First-principles data

Formula & Space group & Case & Method & Remark & M$_{tot}$ per cell [μB] & Highest spin moment of any atom [μB] \\
\hline
ScZnCrO4 & Imma & neutral Sc-on-Zn antisite, 28-atom cell & r2SCAN meta-GGA & doubtful & 0.006 & 2.741 \\